DFT results

According to r2SCAN meta-GGA, tetragonal Y4As2O in I4/mmm, No. 139 has a unit-cell volume (14 atoms) of 306.5 Å³ and a volume per atom of 21.89 Å³. At the DFT (PBEsol) level, In4GaSbAs4 in I-4m2 shows a cell volume of 565.8 Å³, a number of atoms in the cell of 20 and a volume per atom of 28.29 Å³. According to PET-OMAD-S (machine-learned potential), hexagonal intermetallic Ba5Ga5Sn in P-6m2, No. 187 has a cell volume of 328.4 Å³ and a number of formula units Z of 1. At the DFT (PBEsol) level, monoclinic BaCaH2O2At2 in Cm, No. 8 shows a volume of the unit cell of 393.1 Å³ and a number of formula units Z of 2. According to r2SCAN meta-GGA, LiMoC2 in R-3m has a volume of the conventional unit cell (hexagonal axes, Z = 3) of 126.7 Å³. According to PET-OMat-S+D3(BJ) (machine-learned potential), tetragonal Mg2ZnO3 (magnesium zinc oxide) in I4/mmm, No. 139 has a conventional cell volume of 114.7 Å³, a number of formula units Z of 2 and a volume per atom of 9.559 Å³. According to SevenNet-l3i5 (machine-learned potential), rhombohedral LiAgF2 (lithium silver fluoride) in R-3m, No. 166 has a volume of the unit cell (hexagonal axes) of 152.6 Å³, a number of atoms in the cell of 12 and a volume per atom of 12.71 Å³. According to r2SCAN meta-GGA, tetragonal SrCu4O3 (strontium copper oxide) in I-4, No. 82 has a unit cell volume of 241.8 Å³ and a number of atoms in the cell of 16.